strained cells' stresses (r2SCAN+rVV10) predicts that GeSiBr (space group P-3m1, No. 164) (temperature: 300, bands: hse06, carriers: electrons, doping: 19) has a longitudinal modulus C<sub>L</sub> as entered in AMSET of 64 GPa.
strained cells' stresses (r2SCAN) predicts that indium oxyhydroxide (space group Pmn2<sub>1</sub>, No. 31) has a longitudinal modulus C<sub>L</sub> as entered in AMSET of 222 GPa.